Computed values

double perovskite OsCuSr2O6 was studied in r2SCAN+U, where its μ0M equals 0.095 T and its spin polarization at EF equals 100 %.

Within r2SCAN+rVV10, tetragonal SnBeCu2Te4 (I-4) is found to have a pressure coefficient of the band gap dE_g/dP of 24.2 meV/GPa, a computed derivative of the band gap with respect to ln V of -1.38 eV, a computed volume deformation potential of the minimum direct band gap of -2.09 eV and a bulk modulus of elasticity of 56.7 GPa.

hexagonal Pt2BaO5 (P-6m2) was studied in r2SCAN, where its volume equals 14.2 A^3/atom.

Within r2SCAN, triclinic Bi2Rb2O5 (P1) is found to have a computed band-gap energy of 2.34 eV.